Simulation summary

Within r2SCAN+rVV10, AsSbTe glass (atomic ratio As:Sb:Te = 22:39:39) (remark: a learned potential made the glass) is found to have a vibrational entropy at room temperature of 5.75 k_B per atom and a zero-point energy per atom of 19.3 meV/atom.